First-principles data

Compound; Symmetry; Functional; Theoretical min. direct gap minus E_g (TASK mGGA) [eV]
monoclinic Ag2MgSnO4; C2/m; TASK; 0.32